Calculated properties

crystal, space group, functional, remark, net moment [μB/formula unit]
NdTaO₄, "C2/c, monoclinic", r²SCAN0, 4f moments left out, 0.00